formula & symmetry & method & surface energy γ [J m⁻²] \\
\hline
Fe$_2$PdPt(100) surface & No. 123 & r2SCAN & 2.13 \\